Simulation summary

GGA-PBEsol predicts that CdSbSnBr [#59] has a volume of the unit cell of 218.8 Å³ and a number of formula units Z of 2.

TM predicts that MgLa2TiO6 [R-3] has a volume of the unit cell (hexagonal axes, 30 atoms) of 363.8 Å³.